Simulation summary

compound, symmetry, case, method, result, measured
SrSnV2O8, C2/c, -, r²SCAN, average volume per atom 14.8 Å³ per atom, -
BaGeN2, Cmce, hole-type charge carriers, HSE06 + spin-orbit coupling, peak τ-scaled power factor σS²/τ at 300 K 8.4 ×10¹⁰ W/(m K² s); peak τ-scaled power factor σS²/τ at 600 K 32 ×10¹⁰ W/(m K² s); peak τ-scaled power factor σS²/τ at 900 K 51 ×10¹⁰ W/(m K² s), -
Mg14Cd4Ni3O21, C2/m, -, r2SCAN+U, D_calc 5.13 g/cc; energy relative to competing phases 62 meV atom⁻¹, -
EuYAgTe3, Cmcm, -, r2SCAN+rVV10, shortest Ag–Te bond length 2.77 Å; shortest Y–Te bond length 3.10 Å; shortest Eu–Te bond length 3.28 Å, -
SrAu6Al3, P1, -, r²SCAN, spectral width of the indefinite-permittivity range 0.00 eV; interband ε_2 averaged over 800–2500 nm 57, -
ordered Sn0.75Ge0.25Se, Cm, -, r²SCAN, lowest ω_opt(Γ) (< 0 if imaginary) 18.13 1/cm, -
Sr2Cu3O5, Cmmm, at 300 K, r²SCAN, cubic-to-harmonic force ratio in percent at classical thermal displacements 19; percentage contribution of four-phonon processes to the scattering of heat-carrying phonons 6; percentage contribution of tunneling to thermal conductivity 6, -
PdSe2O5, C2/c, "Cl_O defect, site 8f at 0.13 0.23 0.13", r2SCAN+rVV10 with HSE06 band edges, "0–0 transition energy for hole capture starting from charge state 0 1.76 eV; reorganization energy for hole capture by the q = 0 defect 0.45 eV; average phonon energy for hole capture in charge state 0 44 meV; Huang–Rhys factor (lower bound) for hole capture in the 0 charge state 10.1; ΔE_b (classical, nonradiative hole capture, q = 0) 0.97 eV; emission peak energy for radiative hole capture in charge state 0 1.32 eV", -
chalcopyrite In0.5Ga0.5As, -, "(110) surface plane, 10.4 Å film", HSEsol, calculated lowest direct bandgap 1.391 eV, "bulk In0.5Ga0.5As (alloy, F-43m): band gap 0.75 eV"
Sr2InNpS6, P21/c, -, r2SCAN+rVV10, width of the fully spin-polarized energy window below the VBM 0.59 eV; energy of the other spin channel's band edge above the conduction band minimum 1.06 eV, -
AgSO4, P-1, -, r²SCAN, effective mass of electrons 2.50 m_0, -
La2MnGaO6, P21/c, -, HSE, size of the largest magnetic moment inside any manganese atomic sphere 3.32 μ_B, -